AgGe₂Te₃ (#71) by r2SCAN+rVV10 → conventional cell volume 302.0 Å³, number of formula units Z 2
Tl₂BaS₂ (#166) by r2SCAN+rVV10 → conventional cell volume (hexagonal axes, Z = 3) 463.4 Å³
α-Sr₂GeN₂ by r²SCAN → conventional cell volume (40 atoms) 746.0 Å³
Mg2Ni2Ta2O9 (P-3c1) by r2SCAN+U+rVV10 → conventional cell volume 317.4 Å³, number of formula units Z 2
Ba4BiSn3O12 (Im-3m) by r²SCAN → conventional cell volume 591.6 Å³, number of formula units Z 2
CoPt₂Te₄ (#164) by r2SCAN+rVV10 → conventional cell volume (21 atoms) 486.8 Å³
Zr2HfGeO8 (Cm) by PBEsol → conventional cell volume (Z = 2) 328.6 Å³
K₂Zn₃SiP₄ (#72) by HSE06 → conventional cell volume 882.8 Å³, number of formula units Z 4
CsCoFeO₄ (#82) by r2SCAN+U → conventional cell volume 279.4 Å³, number of formula units Z 2
Y₃Cu₂In (#123) by r²SCAN → conventional cell volume 136.2 Å³, number of atoms in the cell 6
MoAl₂ (#139) by PBEsol → conventional cell volume 90.60 Å³, number of formula units Z 2
CaC2-type barium peroxide by PBE+D3 → conventional cell volume 101.0 Å³, number of formula units Z 2, volume per atom 16.84 Å³
Hf₄RuAlC₂ (#187) by PBEsol → conventional cell volume (Z = 1) 124.1 Å³
iridium triarsenide (#204) by r2SCAN, at 300 K with vibrations → conventional cell volume (32 atoms) 621.4 Å³
Cd₂Zn₄S₅Se (#156) by PET-OMat-S (machine-learned potential) → conventional cell volume (Z = 1) 271.6 Å³, volume per atom 22.63 Å³
Ta₂Pt₂AlIn (#115) by MS1 → conventional cell volume 113.5 Å³, number of formula units Z 1
Ge₃Sn (#115) by GFN1-xTB (tight binding) → conventional cell volume (4 atoms) 104.3 Å³, volume per atom 26.07 Å³
InAl₂Sb₃ (#156) by MACE-MPA-0 (machine-learned potential) → conventional cell volume 191.0 Å³, number of formula units Z 1
L12 YPt₃ (#221) by r²SCAN → conventional cell volume (4 atoms) 68.76 Å³
LaFeWO6 (Pc) by r2SCAN+U → conventional cell volume (18 atoms) 233.1 Å³
Cd4SSeTe2 (P3m1) by PBEsol → conventional cell volume 241.7 Å³, number of formula units Z 1
(NH₄)₃KCu₂Cl₈·4H₂O (#81) by r2SCAN+U+rVV10 → conventional cell volume 437.4 Å³, number of formula units Z 1, volume per atom 11.51 Å³
Hg₄Zn₂S₃Se₃ (#156) by PBEsol+U → conventional cell volume (12 atoms) 297.9 Å³, volume per atom 24.82 Å³
CdMn3O7 (R-3) by PBE+U → conventional cell volume (hexagonal axes, Z = 6) 826.3 Å³
Cu₂In (#15) by HSE06 → conventional cell volume 183.1 Å³, number of atoms in the cell 12
Sc₂InAlN₄ (#65) by PBEsol → conventional cell volume 173.1 Å³, number of formula units Z 2, volume per atom 10.82 Å³
Ba2Sr2ZnHgBi4 (Cm) by PET-OMat-S+D3(BJ) (machine-learned potential) → conventional cell volume 706.2 Å³, number of formula units Z 2, volume per atom 35.31 Å³
Sc4Se3S (Pm-3m) by r²SCAN → conventional cell volume 157.7 Å³, number of formula units Z 1
Cs₂CuAsBr₆ (#123) by PET-OMAD-S (machine-learned potential) → conventional cell volume (Z = 1) 297.3 Å³
CaSb₂S₃O (#8) by HSE06 → conventional cell volume 355.4 Å³, number of atoms in the cell 14
chalcopyrite copper indium diselenide by PBE → conventional cell volume (16 atoms) 405.2 Å³, volume per atom 25.32 Å³
Rb₂PdO₂ (#36) by HSE06 → conventional cell volume (Z = 4) 368.9 Å³